Computed values

HSE06 run on CeRh3 in Pm-3m finished: volume of the unit cell = 64.28 Å³, number of formula units Z = 1
PBEsol run on V3Pd2Pt in P4/mmm finished: cell volume V = 82.03 Å³, number of atoms in the cell = 6
SevenNet-l3i5 (machine-learned potential) run on CsHfBr3 in P63/mmc finished: conventional cell volume (10 atoms) = 357.1 Å³, volume per atom = 35.71 Å³
PBEsol run on β-tridymite SiO2 in P63/mmc finished: unit cell volume (12 atoms) = 208.7 Å³, volume per atom = 17.39 Å³
r²SCAN run on Hf2Ta3Ru in P63/mmc finished: unit cell volume (12 atoms) = 227.0 Å³
r²SCAN run on Ti2Zn3 in I4/mmm finished: volume of the conventional unit cell = 150.4 Å³, number of formula units Z = 2
r²SCAN run on CaGa2O(BO3)2 in R32 finished: cell volume V (hexagonal axes) = 494.6 Å³, number of formula units Z = 3
PET-MAD-S 1.6 (machine-learned potential) run on In4AlP5 in Imm2 finished: cell volume V (20 atoms) = 491.5 Å³
r²SCAN run on FePdSe in P4/nmm finished: unit cell volume (Z = 4) = 235.7 Å³
LDA run on MgScCu2 in Fm-3m finished: cell volume = 240.1 Å³, number of atoms in the cell = 16, volume per atom = 15.01 Å³
HISS run on Mo2IrRh in Cmmm finished: volume of the unit cell (8 atoms) = 114.0 Å³, volume per atom = 14.25 Å³
r2SCAN+rVV10 run on CsRuCl6 in R-3 finished: unit-cell volume (hexagonal axes, 24 atoms) = 646.3 Å³
r²SCAN run on W2MoGe2Si4 in Fmm2 finished: unit cell volume = 502.3 Å³, number of formula units Z = 4
HSE06 run on Mn2FeHf3Sb6 in P-31m finished: cell volume V (Z = 1) = 284.3 Å³, volume per atom = 23.69 Å³
PBEsol run on CuIn2Te4 in I-4 finished: cell volume V = 430.3 Å³, number of formula units Z = 2
r²SCAN run on Na4Lu4SeS7 in R3m finished: unit cell volume (hexagonal axes) = 1053 Å³, number of formula units Z = 3, volume per atom = 21.94 Å³
optB88-vdW run on HgZnS2 in P3m1 finished: unit-cell volume = 91.72 Å³, number of formula units Z = 1
PBEsol run on CoNi2InSb in P3m1 finished: volume of the conventional unit cell = 75.36 Å³, number of atoms in the cell = 5
PET-OMAD-S (machine-learned potential) run on InAlGaAs3 in C2221 finished: cell volume = 588.9 Å³, number of atoms in the cell = 24, volume per atom = 24.54 Å³
r²SCAN run on MgIn3 in I4/mmm finished: cell volume = 194.6 Å³, number of atoms in the cell = 8
LDA run on Cs2HgFBr3 in Immm finished: cell volume (14 atoms) = 448.5 Å³, volume per atom = 32.03 Å³
PET-OMat-S (machine-learned potential) run on D024 ZrPd3 in P63/mmc finished: unit-cell volume = 261.2 Å³, number of formula units Z = 4, volume per atom = 16.33 Å³
LDA run on orthorhombic FeB4 finished: volume of the conventional unit cell = 68.66 Å³, number of formula units Z = 2
N12 run on MnBi2O6 in P-31m (remark: not the ground state) finished: unit cell volume = 111.0 Å³, number of atoms in the cell = 9, volume per atom = 12.34 Å³